At the LDA level, BeTl2SiTe4 (space group Fmm2) (remark: doubtful: the gap is so narrow that the bands may be crossed or inverted) shows a theoretical band gap of 0.05 eV.